## Pd3Zn (space group R-3m)
PBEsol+DMFT results
Sommerfeld coefficient: 7.440 mJ/(mol K²)

## NbW3Mo8 (space group Cmmm, no. 65)
r2SCAN meta-GGA results
formation energy relative to the convex hull: 11 meV/atom
atomization energy per atom: 6.31 eV atom⁻¹
DOS at the Fermi level: 0.47 per eV per atom
unrenormalised electronic heat capacity coefficient: 13.2 mJ/(mol K²)
density: 12.31 g cm⁻³
formation energy E_f calculated with spin–orbit coupling (SOC): -0.025 eV atom⁻¹

## TiCoPt2 (space group P4/mmm, no. 123)
r2SCAN meta-GGA results
formation energy relative to the convex hull: 0.0 meV/atom
atomization energy per atom: 5.95 eV atom⁻¹
DOS at the Fermi level: 0.25 per eV per atom
unrenormalised electronic heat capacity coefficient: 2.32 mJ/(mol K²)
density: 14.71 g cm⁻³
formation energy E_f calculated with spin–orbit coupling (SOC): -0.752 eV atom⁻¹

## Pt5Ni4Co (space group P4/mmm, no. 123)
PBEsol+DMFT results
Sommerfeld coefficient: 83.23 mJ/(mol K²)

## BaP (space group C2/m, no. 12)
DFT (PBEsol) results
lowest zone-center optical phonon frequency (negative if imaginary): 80.05 1/cm
average linear thermal expansion coefficient at 300 K: 15.24 ppm/°C
Grüneisen constant γ at 300 K: 1.331
isobaric heat capacity at 300 K: 48.10 J/(mol K)
standard entropy at 298.15 K: 77.38 J/(mol K)

## Y6CoAl2 (space group Imm2, no. 44)
r2SCAN meta-GGA results
formation energy relative to the convex hull: 40 meV/atom
atomization energy per atom: 4.30 eV atom⁻¹
DOS at the Fermi level: 0.49 per eV per atom
unrenormalised electronic heat capacity coefficient: 10.44 mJ/(mol K²)
density: 4.51 g cm⁻³

## BaTaO3 (space group Pm-3m, no. 221)
r2SCAN meta-GGA results
vibrational entropy at 50 K: 8.5 J/(mol K)
vibrational entropy at 100 K: 31.0 J/(mol K)
vibrational entropy at 200 K: 76.5 J/(mol K)
vibrational entropy at 298 K: 113.5 J/(mol K)
vibrational entropy at 600 K: 191.0 J/(mol K)
vibrational entropy at 1000 K: 252.5 J/(mol K)

## ZnGa26N27 (space group F-43m), element: N
r2SCAN, harmonic results
upper-to-lower edge frequency ratio of the lowest phonon band gap (r2SCAN, 1 if no gap): 1.5
zero-point energy (r2SCAN): 77.2 meV/atom
r2SCAN phonon entropy S_ph(298 K): 880 J/(mol K)
average vibrational frequency of N (r2SCAN): 592 1/cm
r²SCAN average force constant of nitrogen: 302 N/m
1D u_rms(N) at 0 K (r2SCAN): 0.0485 angstrom

## SrCuAs (space group P63/mmc, no. 194)
PET-OMAD-S (machine-learned potential) results
lowest zone-center optical phonon frequency (negative if imaginary): 78.56 1/cm
average linear thermal expansion coefficient at 300 K: 16.74 ppm/°C
Grüneisen constant γ at 300 K: 1.561
isobaric heat capacity at 300 K: 73.83 J/(mol K)
standard entropy at 298.15 K: 114.90 J/(mol K)

## Ba5Ag3 (space group P4/ncc)
r2SCAN meta-GGA results
formation energy relative to the convex hull: 16 meV/atom
atomization energy per atom: 2.53 eV atom⁻¹
DOS at the Fermi level: 0.70 per eV per atom
unrenormalised electronic heat capacity coefficient: 13.12 mJ/(mol K²)
density: 5.07 g cm⁻³

## Sc3RhZn3Ge2 (space group P-62m, no. 189)
r2SCAN meta-GGA results
formation energy relative to the convex hull: 1 meV/atom
atomization energy per atom: 4.05 eV atom⁻¹
DOS at the Fermi level: 0.47 per eV per atom
unrenormalised electronic heat capacity coefficient: 9.99 mJ/(mol K²)
density: 6.26 g cm⁻³

## TaPd2Ni (space group P4/mmm, no. 123), biaxially strained by -3.6% in the (001) plane
PBEsol+DMFT results
Sommerfeld coefficient: 23.176 mJ/(mol K²)

## Pd2V3TeS6 (space group P-62m)
r2SCAN meta-GGA results
formation energy relative to the convex hull: 102 meV/atom
atomization energy per atom: 4.35 eV atom⁻¹
DOS at the Fermi level: 0.50 per eV per atom
unrenormalised electronic heat capacity coefficient: 14.2 mJ/(mol K²)
density: 5.69 g cm⁻³
formation energy E_f calculated with spin–orbit coupling (SOC): -0.827 eV atom⁻¹

## Cu4AuZn5 (space group P4/mmm, no. 123)
r2SCAN meta-GGA results
formation energy relative to the convex hull: 9 meV/atom
atomization energy per atom: 2.76 eV atom⁻¹
DOS at the Fermi level: 0.24 per eV per atom
unrenormalised electronic heat capacity coefficient: 5.6 mJ/(mol K²)
density: 9.88 g cm⁻³
formation energy E_f calculated with spin–orbit coupling (SOC): -0.128 eV atom⁻¹

## FeNi14Si (space group P4/mmm, no. 123)
r2SCAN meta-GGA results
formation energy relative to the convex hull: 31 meV/atom
atomization energy per atom: 4.77 eV atom⁻¹
DOS at the Fermi level: 1.14 per eV per atom
unrenormalised electronic heat capacity coefficient: 42.9 mJ/(mol K²)
density: 8.88 g cm⁻³

## NbNiSi (space group Pnma, no. 62)
r2SCAN meta-GGA results
heat capacity C_v at 50 K: 9.6 J/(mol K)
heat capacity C_v at 100 K: 32.4 J/(mol K)
heat capacity C_v at 200 K: 56.7 J/(mol K)
heat capacity C_v at 298 K: 65.4 J/(mol K)
heat capacity C_v at 600 K: 72.3 J/(mol K)
heat capacity C_v at 1000 K: 73.8 J/(mol K)

## TiRhZn2 (space group F-43m, no. 216)
r2SCAN meta-GGA results
formation energy relative to the convex hull: 94 meV/atom
atomization energy per atom: 3.72 eV atom⁻¹
DOS at the Fermi level: 0.73 per eV per atom
unrenormalised electronic heat capacity coefficient: 6.88 mJ/(mol K²)
density: 8.26 g cm⁻³

## FeV2Se4 (space group Cm, no. 8)
r2SCAN meta-GGA results
vibrational entropy at 50 K: 20.3 J/(mol K)
vibrational entropy at 100 K: 74.9 J/(mol K)
vibrational entropy at 200 K: 168.0 J/(mol K)
vibrational entropy at 298 K: 231.7 J/(mol K)
vibrational entropy at 600 K: 349.3 J/(mol K)
vibrational entropy at 1000 K: 438.2 J/(mol K)

## ordered Ga0.5Al1.5O3 (space group R-3, no. 148)
r2SCAN meta-GGA results
heat capacity C_v at 50 K: 3.0 J/(mol K)
heat capacity C_v at 100 K: 17.5 J/(mol K)
heat capacity C_v at 200 K: 56.0 J/(mol K)
heat capacity C_v at 298 K: 82.0 J/(mol K)
heat capacity C_v at 600 K: 111.0 J/(mol K)
heat capacity C_v at 1000 K: 119.5 J/(mol K)

## Ti6Ga2C (space group P4/mmm)
r2SCAN meta-GGA results
formation energy relative to the convex hull: 36 meV/atom
atomization energy per atom: 5.14 eV atom⁻¹
DOS at the Fermi level: 0.70 per eV per atom
unrenormalised electronic heat capacity coefficient: 14.94 mJ/(mol K²)
density: 5.34 g cm⁻³

## Ru5Ni2Si2Ge2 (space group P3m1, no. 156)
PBEsol+DMFT results
Sommerfeld coefficient: 24.79 mJ/(mol K²)

## Ba3Se2Te (space group P-3m1, no. 164)
DFT (PBEsol) results
lowest zone-center optical phonon frequency (negative if imaginary): 58.80 1/cm
relative permittivity ε_r (electronic contribution, averaged over directions): 5.822
average linear thermal expansion coefficient at 300 K: 13.97 ppm/°C
Grüneisen constant γ at 300 K: 1.430
isobaric heat capacity at 300 K: 149.82 J/(mol K)
standard entropy at 298.15 K: 283.98 J/(mol K)

## Nb5Ru6Cu (space group Immm, no. 71)
r2SCAN meta-GGA results
atomization energy per atom: 6.41 eV atom⁻¹
DOS at the Fermi level: 0.63 per eV per atom
unrenormalised electronic heat capacity coefficient: 17.9 mJ/(mol K²)
density: 10.3 g cm⁻³

## ordered Zr1.5Ti0.5Rh (space group P4/mmm, no. 123)
r2SCAN meta-GGA results
formation energy relative to the convex hull: 65 meV/atom
atomization energy per atom: 6.00 eV atom⁻¹
DOS at the Fermi level: 0.72 per eV per atom
unrenormalised electronic heat capacity coefficient: 5.10 mJ/(mol K²)
density: 7.88 g cm⁻³